Simulation summary

With HSE06 + SOC, we obtain for AsBa$_2$InS$_5$ (space group Cmc2$_1$, no. 36) a undoped Seebeck coefficient with scattering by density of states (900 K) of -384 μV/K. With r2SCAN + SOC, we obtain for Cu$_2$SSe$_3$SnZn (space group P1, no. 1) (remark: The undoped crystal's own electrons and holes change the coefficient by 10 μV/K or more up to 10¹⁸ per cm³ at 300 K, up to 10¹⁹ at 600 K and up to 10²⁰ at 900 K, and the second set's often at heavier doping and lower temperature too. Those values, of which some even have their sign reversed, hang on the gap, and on giving electrons and holes the same relaxation time. r2SCAN usually makes a gap too narrow. HSE06 gives these bands a gap of 0.86 eV) a undoped Seebeck coefficient with scattering by density of states (300 K) of -264 μV/K, a undoped Seebeck coefficient with scattering by density of states (600 K) of -121 μV/K and a undoped Seebeck coefficient with scattering by density of states (900 K) of -80 μV/K. With HSE06 + SOC, we obtain for InMo$_3$Se$_3$ (space group P6$_3$/m, no. 176) a undoped Seebeck coefficient with scattering by density of states (600 K) of -2 μV/K and a undoped Seebeck coefficient with scattering by density of states (900 K) of 1 μV/K. Calculations on As$_3$In$_5$S$_3$ (space group Pmm2, no. 25) with HSE06 + SOC yield a undoped Seebeck coefficient with scattering by density of states (600 K) of -778 μV/K and a undoped Seebeck coefficient with scattering by density of states (900 K) of -518 μV/K. With HSE06 + SOC, we obtain for tetragonal CsAuCl3 perovskite (space group I4/mmm) a undoped Seebeck coefficient with scattering by density of states (600 K) of 57 μV/K and a undoped Seebeck coefficient with scattering by density of states (900 K) of -37 μV/K. With r2SCAN + SOC, we obtain for Au$_2$GeSe$_4$Sr (space group I222, no. 23) (remark: The undoped crystal's own electrons and holes change the coefficient by 10 μV/K or more up to 10¹⁸ per cm³ at 900 K, and the second set's often at heavier doping and lower temperature too. Those values hang on the gap, and on giving electrons and holes the same relaxation time. r2SCAN usually makes a gap too narrow. HSE06 gives these bands a gap of 1.11 eV) a undoped Seebeck coefficient with scattering by density of states (600 K) of -85 μV/K and a undoped Seebeck coefficient with scattering by density of states (900 K) of -4 μV/K. With HSE06 + SOC, we obtain for ordered Hg$_{0.75}$Zn$_{0.25}$S (space group P$\bar{4}$3m, no. 215) a undoped Seebeck coefficient with scattering by density of states (600 K) of -818 μV/K and a undoped Seebeck coefficient with scattering by density of states (900 K) of -529 μV/K. Calculations on Ag$_3$As$_2$K$_3$ (space group R$\bar{3}$m, no. 166) with r2SCAN + SOC yield a undoped Seebeck coefficient with scattering by density of states (600 K) of -931 μV/K and a undoped Seebeck coefficient with scattering by density of states (900 K) of -663 μV/K. Calculations on cubic lithium zinc antimonide with HSE06 + SOC yield a undoped Seebeck coefficient with scattering by density of states (600 K) of 614 μV/K and a undoped Seebeck coefficient with scattering by density of states (900 K) of 462 μV/K. With r2SCAN + SOC, we obtain for Ba$_3$STe$_2$ (space group P$\bar{3}$m1, no. 164) a undoped Seebeck coefficient with scattering by density of states (900 K) of -397 μV/K. Calculations on Hf$_2$InPt$_2$Sb (space group I$\bar{4}$2d, no. 122) with HSE06 + SOC yield a undoped Seebeck coefficient with scattering by density of states (600 K) of 167 μV/K and a undoped Seebeck coefficient with scattering by density of states (900 K) of 70 μV/K.